Simulation summary

r2SCAN gives Sr2Rh2Ga3 (C2/m) a Re(ε) at 633 nm of -0.58 and an imaginary part of the dielectric function at 633 nm of 11. r²SCAN+rVV10 gives CsTl2ZrBr8 (P2/m) a Re(ε) at 633 nm of 3.9 and an imaginary part of the dielectric function at 633 nm of 0.14. r2SCAN gives Mg5Bi (Cmmm) a Re(ε) at 633 nm of -18 and an imaginary part of the dielectric function at 633 nm of 20. r2SCAN predicts that Fe6IrGe (R-3m) has a Re(ε) at 633 nm of -5.1 and an imaginary part of the dielectric function at 633 nm of 22. r2SCAN predicts that SrPtAuSn2 (P4/nmm) has a Re(ε) at 633 nm of -8.7 and an imaginary part of the dielectric function at 633 nm of 18. r2SCAN gives Au8In2Al (Immm) a Re(ε) at 633 nm of -14 and an imaginary part of the dielectric function at 633 nm of 18. r2SCAN predicts that CaLa6Mg5 (Cmmm) has a Re(ε) at 633 nm of -10 and an imaginary part of the dielectric function at 633 nm of 17. r2SCAN predicts that LaNiCuSi2 (I-4m2) has a Re(ε) at 633 nm of 2.9 and an imaginary part of the dielectric function at 633 nm of 12. r²SCAN+rVV10 gives La4YAs5 (I4/m) a Re(ε) at 633 nm of 8.3 and an imaginary part of the dielectric function at 633 nm of 8.8. r2SCAN predicts that Nb5Ag (Cmmm) has a Re(ε) at 633 nm of -10 and an imaginary part of the dielectric function at 633 nm of 29. r2SCAN predicts that AcPd4H6 (P1) has a Re(ε) at 633 nm of 3.8 and an imaginary part of the dielectric function at 633 nm of 10. r2SCAN gives CaNi2Rh3 (P6/mmm) a Re(ε) at 633 nm of -15 and an imaginary part of the dielectric function at 633 nm of 25. r2SCAN gives layered perovskite distrontium iridium tetroxide a Re(ε) at 633 nm of 6.3 and an imaginary part of the dielectric function at 633 nm of 0.96. r2SCAN gives LaY2Mg3Ir3 (Amm2) a Re(ε) at 633 nm of -1.2 and an imaginary part of the dielectric function at 633 nm of 21. r2SCAN gives Sc2HfSe4 (Cmmm) a Re(ε) at 633 nm of 2.6 and an imaginary part of the dielectric function at 633 nm of 1.7. r2SCAN predicts that Sc2Au (P-62m) has a Re(ε) at 633 nm of -3.2 and an imaginary part of the dielectric function at 633 nm of 12. r2SCAN predicts that LaCu2GeSi (I4mm) has a Re(ε) at 633 nm of 1.7 and an imaginary part of the dielectric function at 633 nm of 16. r2SCAN gives Ca3Pd3TlPb2 (Amm2) a Re(ε) at 633 nm of -7.7 and an imaginary part of the dielectric function at 633 nm of 18. r2SCAN gives Ti2Co2PdAl5 (P4/mbm) a Re(ε) at 633 nm of -2.2 and an imaginary part of the dielectric function at 633 nm of 20. r2SCAN gives YNb2Ge2 (I4/mmm) a Re(ε) at 633 nm of 7.7 and an imaginary part of the dielectric function at 633 nm of 25. r2SCAN gives LaCu9Al2 (I41/amd) a Re(ε) at 633 nm of -11 and an imaginary part of the dielectric function at 633 nm of 9.4. r2SCAN gives CaZnAl (Imm2) a Re(ε) at 633 nm of -7.8 and an imaginary part of the dielectric function at 633 nm of 26. r2SCAN predicts that YRhInGa4 (P4/mmm) has a Re(ε) at 633 nm of 2.0 and an imaginary part of the dielectric function at 633 nm of 24. r2SCAN predicts that Lu4Ru7Ge6 (Im-3m) has a Re(ε) at 633 nm of 4.7 and an imaginary part of the dielectric function at 633 nm of 25. r2SCAN predicts that Pd12Ag3Al (P4/mmm) has a Re(ε) at 633 nm of -11 and an imaginary part of the dielectric function at 633 nm of 17. r2SCAN predicts that Ba2Mg3Ag (R-3m) has a Re(ε) at 633 nm of -13 and an imaginary part of the dielectric function at 633 nm of 11. r2SCAN gives FeCo7 (P4/mmm) a Re(ε) at 633 nm of -9.1 and an imaginary part of the dielectric function at 633 nm of 23. r2SCAN gives La2MgPd5 (I4mm) a Re(ε) at 633 nm of -0.65 and an imaginary part of the dielectric function at 633 nm of 14. r2SCAN gives BaPdInGa (R3m) a Re(ε) at 633 nm of -7.0 and an imaginary part of the dielectric function at 633 nm of 9.5. r2SCAN gives Ca8Zn2Al (Immm) a Re(ε) at 633 nm of -8.7 and an imaginary part of the dielectric function at 633 nm of 8.4. r2SCAN predicts that VCrMn2 (P4/mmm) has a Re(ε) at 633 nm of 9.0 and an imaginary part of the dielectric function at 633 nm of 17. r2SCAN gives Fe2CuGa (I4/mmm) a Re(ε) at 633 nm of -6.4 and an imaginary part of the dielectric function at 633 nm of 17.